MgCdS2 in R-3m by r2SCAN -> entropy of lattice vibrations at 50 K 11.6 J/(mol K), entropy of lattice vibrations at 100 K 40.0 J/(mol K), entropy of lattice vibrations at 200 K 90.8 J/(mol K), entropy of lattice vibrations at 298 K 126.8 J/(mol K), entropy of lattice vibrations at 600 K 193.6 J/(mol K), entropy of lattice vibrations at 1000 K 244.0 J/(mol K)
Mn₃O₈V₂ in Cmce, #64 by r²SCAN+U -> entropy of lattice vibrations at 50 K 13 J/(mol K), entropy of lattice vibrations at 100 K 58 J/(mol K), entropy of lattice vibrations at 200 K 165 J/(mol K), entropy of lattice vibrations at 298 K 254 J/(mol K), entropy of lattice vibrations at 600 K 447 J/(mol K), entropy of lattice vibrations at 1000 K 604 J/(mol K)
Ga₂La₄O₉ in P2₁/c, #14 by r2SCAN -> entropy of lattice vibrations at 50 K 28 J/(mol K), entropy of lattice vibrations at 100 K 102 J/(mol K), entropy of lattice vibrations at 200 K 244 J/(mol K), entropy of lattice vibrations at 298 K 357 J/(mol K), entropy of lattice vibrations at 600 K 591 J/(mol K), entropy of lattice vibrations at 1000 K 776 J/(mol K)
CuK₅Sb₂ in R3̄m, #166 by r²SCAN+rVV10 -> entropy of lattice vibrations at 50 K 78.4 J/(mol K), entropy of lattice vibrations at 100 K 178.4 J/(mol K), entropy of lattice vibrations at 200 K 304.0 J/(mol K), entropy of lattice vibrations at 298 K 380.8 J/(mol K), entropy of lattice vibrations at 600 K 518.4 J/(mol K), entropy of lattice vibrations at 1000 K 620.0 J/(mol K)